Simulation summary

r²SCAN predicts that TmMgZn4 (space group F-43m, No. 216) has a cell volume of 411.1 Å³, a number of formula units Z of 4 and a volume per atom of 17.13 Å³.

r²SCAN gives Ba2Sn3O8 (space group C2/m, No. 12) a cell volume of 422.0 Å³, a number of formula units Z of 2 and a volume per atom of 16.23 Å³.

HSE06 predicts that InAl4Sb4As (space group I-4, No. 82) has a volume of the conventional unit cell of 577.2 Å³ and a number of formula units Z of 2.

r²SCAN gives Nb3WO5 (space group Amm2, No. 38) a cell volume V (18 atoms) of 217.8 Å³.

BEEF-vdW gives HfPtS2Se2 (space group P-3m1) a unit cell volume of 149.4 Å³ and a number of atoms in the cell of 6.

r²SCAN+rVV10 predicts that Ti2Ni2In (space group P4/mbm) has a unit cell volume of 145.9 Å³, a number of formula units Z of 2 and a volume per atom of 14.59 Å³.

LDA predicts that ScBAl2N4 (space group P3m1, No. 156) has a cell volume of 160.9 Å³ and a number of atoms in the cell of 16.

r²SCAN predicts that Sr7LaIr4Ta4O24 (space group P1, No. 1) has a unit cell volume of 509.2 Å³, a number of formula units Z of 1 and a volume per atom of 12.73 Å³.

HSEsol gives Mg6Zn7SnTe7Se7 (space group R3, No. 146) a cell volume (hexagonal axes, Z = 3) of 2313 Å³ and a volume per atom of 27.54 Å³.

PET-OMat-S (machine-learned potential) gives Co2Cu5 (space group Immm, No. 71) a cell volume (Z = 2) of 161.6 Å³.

r²SCAN gives LaMg4Pd2 (space group Cmmm, No. 65) a conventional cell volume (14 atoms) of 305.9 Å³.

r²SCAN+D4 gives bismuth tellurobromide (space group P63mc, No. 186) a unit cell volume (6 atoms) of 213.8 Å³ and a volume per atom of 35.64 Å³.

PET-MAD-S 1.6 (machine-learned potential) predicts that Cd4Hg2S4TeSe (space group P1) has a volume of the conventional unit cell (12 atoms) of 331.7 Å³.

MACE-MPA-0+D3(BJ) (machine-learned potential) gives InGa2AlO6 (space group Cm, No. 8) a unit cell volume of 224.9 Å³ and a number of formula units Z of 2.

PET-OMAD-S (machine-learned potential) gives zinc-blende CdS (space group F-43m) a unit cell volume (Z = 4) of 197.9 Å³.

mBEEF predicts that SrCaMgP2 (space group Cmc21) has a unit cell volume of 504.5 Å³ and a number of atoms in the cell of 20.

HSEsol+SOC gives LaY4Au (space group P4/mmm, No. 123) a unit cell volume (Z = 1) of 177.8 Å³.

rev-vdW-DF2 gives CdSbBr (space group Cmcm) a conventional cell volume of 408.7 Å³ and a number of atoms in the cell of 12.

HSE06 gives Sn5C4O (space group Immm, No. 71) a cell volume (Z = 2) of 273.5 Å³.

PET-OMat-S (machine-learned potential) predicts that NiAs-type PtSb has a conventional cell volume (Z = 2) of 85.43 Å³.

r²SCAN predicts that RhCu (space group Amm2, No. 38) has a unit cell volume (Z = 6) of 153.6 Å³.

r²SCAN gives CoIrTe6 (space group R-3, No. 148) a unit cell volume (hexagonal axes) of 583.2 Å³ and a number of atoms in the cell of 24.

PET-MAD-S 1.6 (machine-learned potential) predicts that RbNbF3 (space group Pm-3m, No. 221) has a volume of the conventional unit cell (Z = 1) of 80.21 Å³.

PET-MAD-S 1.6 (machine-learned potential) gives PtPb2 (space group Fm-3m, No. 225) a unit-cell volume (Z = 4) of 310.0 Å³.

r²SCAN+rVV10 predicts that Pb6HgSe7 (space group I4/mmm, No. 139) has a cell volume (Z = 2) of 790.7 Å³ and a volume per atom of 28.24 Å³.

r²SCAN predicts that BaSrW2O8 (space group I-4m2) has a unit cell volume (24 atoms) of 435.3 Å³ and a volume per atom of 18.14 Å³.

rev-vdW-DF2 predicts that Bi2Sb2S2TeSe3 (space group Cm) has a unit cell volume (20 atoms) of 562.5 Å³.

GFN1-xTB (tight binding) gives WSi5C6 (space group P3m1) a cell volume V of 140.1 Å³ and a number of atoms in the cell of 12.

PBEsol gives CsCl-type ScAg a unit cell volume (Z = 1) of 38.71 Å³.

PBEsol predicts that MoRuIrO6 (space group P-3m1) has a unit-cell volume of 171.8 Å³, a number of atoms in the cell of 18 and a volume per atom of 9.543 Å³.

r²SCAN gives PdPt2Al2 (space group P4/mbm, No. 127) a cell volume V of 149.8 Å³ and a number of formula units Z of 2.

PET-MAD-S 1.6+D3(BJ) (machine-learned potential) predicts that AlGa3N4 (space group Cm, No. 8) has a cell volume V of 353.0 Å³, a number of atoms in the cell of 32 and a volume per atom of 11.03 Å³.